Calculated properties

We ran r2SCAN+U and HSE06 on KNiP3O9 in R3 and found that its band center of the strongest IR absorption is 1254 1/cm, its highest infrared intensity among the vibrational modes is 2697 km/mol, its summed IR intensity ΣI_IR is 8868 km/mol and its largest ωLO among the polar modes is 1322 1/cm.

We ran r2SCAN+rVV10 with HSE06 band edges on a zinc-blende ZnTe (110)/cubic ZnS (110) junction and found that its band offset VBM(ZnTe) − VBM(ZnS) is 1.36 eV and its band offset CBM(ZnTe) − CBM(ZnS) is -0.01 eV.